formula; symmetry; functional; result
AgLiTa2O6; R3, No. 146; SevenNet-l3i5 (machine-learned potential); unit cell volume (hexagonal axes, 30 atoms) 356.7 Å³
BaSrNbZrO6; Pmmm; SevenNet-0 (machine-learned potential); "unit cell volume 145.4 Å³; number of formula units Z 1; volume per atom 14.54 Å³"